Calculated properties

Q: What does HSE06 hybrid DFT give for BaSiO3 (space group Pna21)?
A: The unit cell volume (Z = 4) is 324.0 Å³.

Task: estimate the r²SCAN+D3(BJ) result for W2S3Te (space group C2/m).
Answer: volume of the unit cell 474.8 Å³, number of formula units Z 4 and volume per atom 19.78 Å³

Q: What does PBE+U give for the silver vanadium fluoride AgVF4 (space group C2/c)?
A: The unit cell volume (Z = 4) is 371.3 Å³.

Task: estimate the r²SCAN+rVV10 result for the Rb-Pt-Sn compound RbPtSn2 (space group Cmcm).
Answer: cell volume V 454.4 Å³ and number of atoms in the cell 16

Task: estimate the r2SCAN meta-GGA result for the cesium manganese hydride CsMnH3 (space group P63/mmc).
Answer: unit-cell volume 181.8 Å³ and number of atoms in the cell 10

Q: What does r2SCAN meta-GGA give for the platinum copper beryllium germanide Pt2Cu3Be12Ge (space group Imm2)?
A: The unit cell volume (36 atoms) is 341.6 Å³.

Task: estimate the HSE06 hybrid DFT result for the rubidium palladium copper chloride Rb2PdCuCl6 (space group Fm-3m).
Answer: volume of the unit cell 955.1 Å³, number of atoms in the cell 40 and volume per atom 23.88 Å³

Task: estimate the rev-vdW-DF2 result for In2Sb4TeSe7 (space group Pm).
Answer: unit cell volume (14 atoms) 379.9 Å³

Task: estimate the r²SCAN+U+rVV10 result for Cs2FeCl4 (space group Imma).
Answer: unit cell volume 868.8 Å³, number of atoms in the cell 28 and volume per atom 31.03 Å³

Q: What does GGA-PBEsol give for the Ti-Tl-In-Sn compound Ti4Tl3InSn4 (space group Cm)?
A: The unit-cell volume (24 atoms) is 501.5 Å³ and the volume per atom is 20.90 Å³.

Q: What does PET-MAD-S 1.6 (machine-learned potential) give for ferroelectric LiNbO3 (space group R3c)?
A: The cell volume (hexagonal axes) is 315.9 Å³ and the number of atoms in the cell is 30.

Task: estimate the PET-MAD-S 1.6 (machine-learned potential) result for the magnesium lead selenide MgPb4Se5 (space group R3m).
Answer: unit cell volume (hexagonal axes, Z = 3) 1078 Å³

Q: What does r²SCAN+rVV10 give for Ga2GeS (space group I-42d)?
A: The volume of the unit cell (Z = 4) is 348.8 Å³ and the volume per atom is 21.80 Å³.

Task: estimate the r2SCAN meta-GGA result for the calcium palladium arsenide CaPd2As2 (space group I4/mmm).
Answer: cell volume V 189.5 Å³ and number of formula units Z 2

Task: estimate the GGA-PBEsol result for the silver palladium zinc silicide Ag3PdZn2Si4 (space group C2).
Answer: volume of the conventional unit cell 339.7 Å³ and number of formula units Z 2

Task: estimate the r2SCAN meta-GGA result for Cs2P2S6 (space group Immm).
Answer: unit cell volume (20 atoms) 632.0 Å³

Q: What does r2SCAN meta-GGA give for delafossite PdCoO2?
A: The conventional cell volume (hexagonal axes, 12 atoms) is 122.8 Å³.

Task: estimate the r2SCAN meta-GGA result for the strontium lanthanum platinum boride SrLaPt8B2 (space group P6/mmm).
Answer: unit-cell volume (Z = 1) 201.5 Å³

Q: What does HSE06+D3 give for the barium copper gold oxide BaCuAuO4 (space group C2/m)?
A: The volume of the unit cell is 222.7 Å³ and the number of atoms in the cell is 14.

Task: estimate the PET-OMAD-S (machine-learned potential) result for GeSn3Si2N8 (space group Pm).
Answer: volume of the conventional unit cell 191.7 Å³, number of formula units Z 1 and volume per atom 13.69 Å³

Task: estimate the GGA-PBEsol result for the sodium tin fluoride Na2SnF6 (space group P-31m).
Answer: conventional cell volume (Z = 1) 124.2 Å³

Task: estimate the GGA-PBEsol result for the strontium tin telluride Sr3SnTe4 (space group Pmm2).
Answer: unit-cell volume 281.9 Å³ and number of atoms in the cell 8

Task: estimate the HSE06+D3 result for Al4GeP4S (space group P3m1).
Answer: unit-cell volume (Z = 1) 203.6 Å³

Q: What does GAM give for InAl3Sb2As2 (space group R3m)?
A: The cell volume (hexagonal axes) is 699.0 Å³, the number of formula units Z is 3 and the volume per atom is 29.13 Å³.

Q: What does r2SCAN meta-GGA give for the Ir-Zn compound IrZn15 (space group P-6m2)?
A: The cell volume is 222.6 Å³ and the number of atoms in the cell is 16.

Task: estimate the rVV10 result for Ca2MnO3Br (space group P4/nmm) (remark: not the ground state).
Answer: unit-cell volume 219.5 Å³ and number of formula units Z 2

Q: What does r2SCAN meta-GGA give for Al2BP3 (space group Imm2)?
A: The unit cell volume is 208.1 Å³ and the number of atoms in the cell is 12.

Task: estimate the SevenNet-l3i5 (machine-learned potential) result for Ga4AlN2P3 (space group Cm).
Answer: unit cell volume (Z = 2) 341.1 Å³ and volume per atom 17.06 Å³

Q: What does r²SCAN+U+rVV10 give for the iron molybdenum chloride FeMoCl6 (space group P2)?
A: The unit cell volume is 357.3 Å³, the number of formula units Z is 2 and the volume per atom is 22.33 Å³.

Task: estimate the PET-OMAD-S (machine-learned potential) result for the Cu-Al compound CuAl3 (space group I4/mmm).
Answer: unit cell volume (Z = 2) 118.0 Å³

Q: What does rigid-ion Morse (force field) give for the barium zirconium titanium oxide Ba4Zr3TiO12 (space group Im-3m)?
A: The volume of the unit cell (40 atoms) is 571.4 Å³.

Task: estimate the r²SCAN+rVV10 result for Sr2GeS4 (space group P21).
Answer: volume of the unit cell 350.1 Å³ and number of atoms in the cell 14